DFT results

| Crystal | Space group | Method | Result |
|---|---|---|---|
| Sc2CuGa3 | Pmm2 | MACE-MPA-0 (machine-learned potential) | volume of the conventional unit cell (Z = 1) 103.7 Å³ |
| scandium nickel arsenide ScNiAs | F-43m, #216 | r²SCAN | volume of the conventional unit cell (12 atoms) 194.4 Å³ |
| Be5O2N2 | P-4m2, #115 | GGA-PBE | volume of the conventional unit cell (Z = 1) 62.73 Å³ |
| yttrium lutetium bismuth oxide YLuBi2O8 | C2, #5 | GGA-PBEsol | volume of the conventional unit cell (Z = 2) 308.0 Å³ |
| intermetallic Hf3Sn | Pm-3n, #223 | HSEsol | volume of the conventional unit cell (Z = 2) 169.6 Å³ |
| cadmium zinc selenide CdZnSe2 | P3m1, #156 | WC | volume of the conventional unit cell (4 atoms) 102.6 Å³ |
| Si2GeO6 | C222, #21 | SevenNet-l3i5+D3(BJ) (machine-learned potential) | volume of the conventional unit cell (Z = 2) 264.2 Å³ |
| strontium copper oxide SrCu2O2 | I41/amd, #141 | r²SCAN | volume of the conventional unit cell 293.0 Å³; number of atoms in the cell 20 |
| α-Ta5Si3 | I4/mcm | PET-MAD-S 1.6 (machine-learned potential) | volume of the conventional unit cell (32 atoms) 503.9 Å³ |
| tungsten molybdenum nitride WMo3N4 | P63mc, #186 | GGA-PBEsol | volume of the conventional unit cell 157.6 Å³; number of atoms in the cell 16; volume per atom 9.852 Å³ |
| intermetallic AuAg9In2 | Cmmm, #65 | PET-MAD-S 1.6 (machine-learned potential) | volume of the conventional unit cell 433.6 Å³; number of atoms in the cell 24; volume per atom 18.07 Å³ |
| phi-AgIn2 | I4/mcm | SevenNet-0 (machine-learned potential) | volume of the conventional unit cell 282.8 Å³; number of atoms in the cell 12 |
| zirconium niobium oxide ZrNb2O5 | P63mc, #186 | r²SCAN | volume of the conventional unit cell 172.0 Å³; number of atoms in the cell 16; volume per atom 10.75 Å³ |
| intermetallic NbRhNi2 | P4/mmm, #123 | r²SCAN | volume of the conventional unit cell 51.63 Å³; number of atoms in the cell 4 |
| bismuth palladium telluride BiPd2Te3 | P-3m1, #164 | r²SCAN+rVV10 | volume of the conventional unit cell 301.3 Å³; number of atoms in the cell 12 |
| cesium aluminum telluride CsAlTe3 | P21/c, #14 | r²SCAN+rVV10 | volume of the conventional unit cell 786.0 Å³; number of formula units Z 4 |